First-principles data

Calculations on hexagonal Hf2CSb in P6_3/mmc, hexagonal (gap: HSE06) with PBEsol, with independent particles yield a thickness giving an optical density (OD) of 3 at a wavelength of 193 nm of 47 nm, a film refractive index at 193 nm of 1.76 and a film k at 193 nm of 2.27.